Within r2SCAN meta-GGA, Co3Si on amorphous HfO2 (remark: a learned potential made the glass) is found to have a Φ_m,vac (separated metal slab) of 4.311 eV and an unrelaxed W_ad of 1.805 J m-2.
crystalline HfC on amorphous Al2O3 was studied in r2SCAN meta-GGA (remark: a learned potential made the glass), where its Φ_m,vac (separated metal slab) equals 3.975 eV and its unrelaxed W_ad equals 1.469 J m-2.